DFT results

Task: estimate the r2SCAN+U+rVV10 result for CsCuPuCl6 [C2].
Answer: magnetic moment at the Cu site -0.05 Bohr magnetons and magnetic moment at the Pu site 3.87 Bohr magnetons

Q: What does DFT (r2SCAN) give for La2MgGeN [P4/mmm]?
A: The modulus of elasticity in shear is 49.1 GPa, the modulus of elasticity is 122 GPa, the Poisson ratio is 0.24, the mass per unit volume is 5.77 g cm⁻³, the B is 78.6 GPa and the universal anisotropy is 0.39.

Task: estimate the r2SCAN+rVV10 with HSE06 band edges result for V_In in BaIn₂Se₄ [Fddd] (Wyckoff site 32h, x = 0.09, y = 0.3, z = 0.25).
Answer: number of unpaired electrons (q = +2) 1, number of unpaired electrons (q = +1) 0.00, number of unpaired electrons (q = -1) 0.00, number of unpaired electrons (q = -2) 1 and number of unpaired electrons (q = -3) 0.00

Q: What does DFT (r2SCAN) give for FeIr₅ [Cmmm]?
A: The width of the spectral range with hyperbolic behavior is 0.00 eV, the metric chroma (C*) is 1, the CIELAB lightness is 89.1, the CIELAB red–green component is 0.00, the colour coordinate b* is 1 and the smallest principal plasma frequency ħω_p is 4.02 eV.

Q: What does hybrid DFT (HSE06) give for CoO₈P₂Sr [P1̄]?
A: The theoretical minimum vertical gap between the valence and conduction bands is 1.10 eV.

Q: What does DFT (r2SCAN) give for Na3IrCl6 [P21/c]?
A: The occupation n_5d per Ir atom is 7.4, the occupied Ir 5d band center relative to the valence band maximum is -2.19 eV, the occupation n_3p per Cl atom is 5.5 and the occupied Cl 3p band center relative to the valence band maximum is -3.08 eV.

Q: What does DFT (PBEsol) give for Bi3SbGe2O10 [P1]?
A: The mean electronic dielectric constant ε_∞ is 5.358 and the long-wavelength index of refraction (isotropic average) is 2.315.

Task: estimate the r2SCAN+rVV10 result for Na₂Te₄TiU [P2/m].
Answer: cohesive energy 3.95 eV per atom, mass per unit volume 5.91 g cm⁻³ and formation energy per atom including spin-orbit coupling -1.045 eV per atom

Task: estimate the SevenNet-l3i5 (machine-learned potential) result for Al₂NiPt [P4/mmm] (remark: doubtful: it relaxed to a cell whose proportions differ from the given one's by over 8%).
Answer: volume 13 Å³ per atom

Task: estimate the DFT (r2SCAN) result for ordered TiGe₁.₅Si₀.₅ [Amm2] (spin-orbit: if heavy).
Answer: ω_log (r2SCAN, with any SOC correction) 24.9 meV and electron–phonon coupling constant times mean square phonon energy 156 meV²

Q: What does r2SCAN+rVV10 with HSE06 band edges give for Te_S in ordered MgTe₀.₇₅S₀.₂₅ [Pmn2₁]?
A: The trap level E_t − E_v (+/0) is 0.14 eV and the trap depth E_c − E_t (+/0) is 3.20 eV.

Task: estimate the revTPSS result for ordered Cd₀.₂₅Mg₀.₇₅Se₀.₇₅Te₀.₂₅ [R3m].
Answer: theoretical bandgap energy 1.8 eV

Task: estimate the MACE-MPA-0 (machine-learned potential) result for Ag₂GeTe₄Zn [I4̄] (+2.4% shear, axes [100] and [001]).
Answer: softest optical mode frequency at q = 0 (negative if unstable) 30.91 cm-1

Q: What does SOGGA give for O₂RbTl [R3m]?
A: The softest optical mode frequency at q = 0 (negative if unstable) is 66.41 cm-1.

Task: estimate the DFT (r2SCAN) result for Al₃In₃N₃P₂Sb [Pmm2] (biaxially strained by -0.5% in the (100) plane).
Answer: longest center-to-vertex distance in the Sb coordination polyhedron 2.709 Å and lattice strain Δd/d_0 of the (100) planes 0.452 %

Task: estimate the DFT (r2SCAN) result for Ca₆CrN₅ [P6₃/mcm].
Answer: main component V_zz of the EFG tensor at Ca 3.96 ×10²¹ V/m², asymmetry parameter η of the Ca EFG tensor 0.13, size of the Ca NMR quadrupolar coupling C_Q 3.91 MHz, highest Ca NQR frequency 0.836 MHz, main component V_zz of the EFG tensor at Cr -7.61 ×10²¹ V/m² and asymmetry parameter η of the Cr EFG tensor 0.97

Q: What does HSE06+D3(BJ) give for W2Mo2Se7S [P1]?
A: The heat of formation is -0.7 eV per atom.

Q: What does HSE06 + spin-orbit coupling give for the junction between InGaAs (In fraction 0.625) and Al₀.₅₆₂₅Ga₀.₄₃₇₅As₀.₅₆₂₅Sb₀.₄₃₇₅ on InP(001)?
A: The conduction band discontinuity ΔE_c (positive if higher in Al₀.₅₆₂₅Ga₀.₄₃₇₅As₀.₅₆₂₅Sb₀.₄₃₇₅) is 0.987 eV, the valence band discontinuity ΔE_v (positive if higher in In₀.₆₂₅Ga₀.₃₇₅As) is -0.065 eV, the theoretical E_g(In₀.₆₂₅Ga₀.₃₇₅As) is 0.536 eV and the theoretical E_g(Al₀.₅₆₂₅Ga₀.₄₃₇₅As₀.₅₆₂₅Sb₀.₄₃₇₅) is 1.457 eV.

Task: estimate the r2SCAN+U result for a random alloy of LuNi0.25Mn0.75O3 [P21/c].
Answer: mean nearest-neighbour Ni–O distance 2.05 Å and mean nearest-neighbour Mn–O distance 1.98 Å

Q: What does DFT (r2SCAN) give for BaO₈Ta₂Ti [C2/m]?
A: The volume is 17 Å³ per atom.

Task: estimate the WC result for FeGe2 [P4/mmm] (spins ferromagnetic).
Answer: net magnetization 0.0 μ_B/atom

Task: estimate the DFT (r2SCAN) result for Rh₇Y [Fm3̄m].
Answer: shortest Rh–Rh bond length 2.75 Å and minimum yttrium–rhodium bond distance d_min 2.75 Å

Q: What does HSE06 + spin-orbit coupling give for electrons in half-Heusler PdSnZr?
A: The Seebeck coefficient at 600 K and a carrier concentration of 1e+18 cm⁻³ is -552 μV/K, the Seebeck coefficient at 600 K and a carrier concentration of 1e+19 cm⁻³ is -418 μV/K, the Seebeck coefficient at 600 K and a carrier concentration of 1e+20 cm⁻³ is -227 μV/K and the Seebeck coefficient at 600 K and a carrier concentration of 1e+21 cm⁻³ is -76 μV/K.

Q: What does DFT (r2SCAN) give for ordered Cs₀.₅Rb₀.₁₂₅K₀.₃₇₅F [R3̄m]?
A: The occupation n_5p per Cs atom is 5.9, the occupied Cs 5p band center relative to the valence band maximum is -5.38 eV, the occupation n_4p per Rb atom is 6.0, the occupied Rb 4p band center relative to the valence band maximum is -7.37 eV, the occupation n_3p per K atom is 6.0 and the occupied K 3p band center relative to the valence band maximum is -10.13 eV.